Simulation summary

According to r2SCAN meta-GGA, Sc2PtAl3 (space group P63/mmc, hexagonal) has a calculated band gap including spin-orbit coupling of 0.00 eV.
At the r2SCAN+rVV10 level, Ba8Pt3Cu (space group R-3m, rhombohedral) shows a calculated band gap including spin-orbit coupling of 0.00 eV.
According to r2SCAN meta-GGA, Pa2AsON (space group P3m1, trigonal) has a calculated band gap including spin-orbit coupling of 0.00 eV.
According to r2SCAN meta-GGA, LaW2B6 (space group Immm, orthorhombic) has a calculated band gap including spin-orbit coupling of 0.00 eV.
At the r2SCAN+rVV10 level, BaAgBi (space group P63/mmc) shows a calculated band gap including spin-orbit coupling of 0.00 eV.
According to r2SCAN meta-GGA, Hf10VSb5 (space group I422, tetragonal) has a calculated band gap including spin-orbit coupling of 0.00 eV.
At the r2SCAN+U level, CuPtO2 (space group Pmmm) shows a calculated band gap including spin-orbit coupling of 0.00 eV.
At the r2SCAN meta-GGA level, PuAu2Zn (space group R-3m) shows a calculated band gap including spin-orbit coupling of 0.00 eV.
According to HSE06 hybrid DFT, a random solid solution of ZnCdS (Zn content 10.9%) (space group F-43m, cubic) has a calculated band gap including spin-orbit coupling of 2.18 eV and a calculated band-gap bowing of 0.55 eV.
At the HSE06 hybrid DFT level, a random solid solution of BaYLaPdO5 (space group P4/mbm, tetragonal) shows a calculated band gap including spin-orbit coupling of 4.04 eV, a calculated smallest direct band-gap energy Eg,dir of 4.30 eV and a calculated band-gap bowing of 0.19 eV.
At the r2SCAN meta-GGA level, V2WCr2 (space group Cmcm, orthorhombic) shows a calculated band gap including spin-orbit coupling of 0.00 eV.
At the HSE06 hybrid DFT level, Ba2AuSb3 (space group Fmmm, orthorhombic) shows a calculated band gap including spin-orbit coupling of 0.00 eV.
At the r2SCAN meta-GGA level, Rh3Pt (space group Pm-3m, cubic) shows a calculated band gap including spin-orbit coupling of 0.00 eV.
At the r2SCAN meta-GGA level, ZrNbW4 (space group F-43m) shows a calculated band gap including spin-orbit coupling of 0.00 eV.
At the HSE06 hybrid DFT level, Ge11RuSi12O48 (space group C2, monoclinic) shows a calculated band gap including spin-orbit coupling of 3.02 eV.
According to HSE06 hybrid DFT, ScTaSbO6 (space group P42nm) has a calculated band gap including spin-orbit coupling of 0.00 eV.